Computed values

1. Y5Ge3C (0001) surface (P6_3/mcm), half a plane of Y2C termination above Y3Ge3: r2SCAN E_vac − EF 2.48 eV
2. Rh8Ru (1 0 0) surface (I4/mmm), film thickness 12.0 Å: r2SCAN E_vac − EF 4.41 eV
3. GaOs (2 1 0) surface (Pm-3m): r2SCAN E_vac − EF 4.69 eV
4. CoCrP (1 0 0) surface (Pnma), half a plane of Cr termination above Co: r2SCAN E_vac − EF 4.05 eV
5. SnRh2Y (10-10) surface (P6_3/mmc), film thickness 11.5 Å: r2SCAN+D3(BJ) E_vac − EF 3.81 eV
6. LaRh4Sn6 (I-42m), (001) surface, 9.6 Å film: r2SCAN E_vac − EF 4.58 eV
7. SnAg3Ge3SiP6 (0 0 1) surface (I222): r2SCAN+rVV10 E_vac − EF 4.68 eV
8. CuAg2GeS4 (1 1 0) surface (I-4), half a plane of S termination above S and AgGe: r2SCAN E_vac − EF 6.37 eV
9. CaPtSi (P213), (201) surface, ending in Pt over Pt and Si: r2SCAN E_vac − EF 3.84 eV
10. NiGe4As2 (0 0 1) surface (Pnma), non-spin-polarized: r2SCAN E_vac − EF 4.75 eV
11. Ca3Au3In (Pnma), (101) surface, ending in Ca over Au2In: r2SCAN E_vac − EF 3.10 eV
12. Fe2Er2Si2C (1 0 0) surface (C2/m), Si termination above Fe: r2SCAN E_vac − EF 4.54 eV
13. Pt3MnCa2 (10-11) surface (R-3m), Ca termination above MnPt2: r2SCAN E_vac − EF 2.26 eV
14. LiSbS (0 1 0) surface (P2_1/m), film thickness 10.9 Å: HSEsol E_vac − EF 4.35 eV
15. Th3GeSi (2 1 0) surface (Cmmm): r2SCAN E_vac − EF 3.27 eV
16. Y3Se2 (R-3m), (11-20) surface, 5.8 Å film: PBEsol E_vac − EF 2.95 eV
17. 1T-VS2 (0001) surface: r2SCAN+rVV10 E_vac − EF 5.76 eV
18. ScSe (11-20) surface (P-6m2), film thickness 16.3 Å: rMS-RPBEl E_vac − EF 2.98 eV
19. PtRu (0 0 1) surface (P4/nmm): r2SCAN E_vac − EF 5.36 eV
20. SnAu4Sb3 (1 0 0) surface (Pm-3m), Au2Sb2 termination above Au2SnSb: r2SCAN E_vac − EF 4.54 eV
21. Zr8Co2IrCu (C222), (001) surface, ending in Zr over CoCu: r2SCAN E_vac − EF 3.60 eV
22. Sc4GeTe4 (3 1 -2) surface (C2/m), Sc termination above Sc2GeTe4: r2SCAN+rVV10 E_vac − EF 4.65 eV
23. AlB2-type YB2 (P6/mmm), (0001) surface, ending in half a plane of Y over 2 B: r2SCAN E_vac − EF 3.14 eV
24. Al2Ti6O (10-10) surface (P-3m1), film thickness 9.9 Å: SCAN E_vac − EF 4.13 eV
25. Ti5Te (Cmmm), (001) surface, ending in Ti2Te over 3 Ti: r2SCAN E_vac − EF 3.25 eV
26. D019 GaTi3 (10-11) surface (P6_3/mmc), TiGa termination above 2 Ti: r2SCAN E_vac − EF 4.00 eV
27. Au2ScMg (1 1 0) surface (Fm-3m), film thickness 14.0 Å: HSE06 E_vac − EF 3.79 eV
28. Pd5Se4 (P21/c), (10-2) surface: r2SCAN+rVV10 E_vac − EF 5.39 eV
29. γ-AlTi (1 0 0) surface (P4/mmm): r2SCAN E_vac − EF 4.38 eV
30. Yb3Cu4Ge4 (Immm), (001) surface, ending in YbGe2 over Yb: r2SCAN E_vac − EF 3.95 eV
31. kagome SnCo (10-10) surface, non-spin-polarized: RPBE E_vac − EF 4.13 eV
32. Mo2O3 (0001) surface (R-3c): r2SCAN E_vac − EF 4.61 eV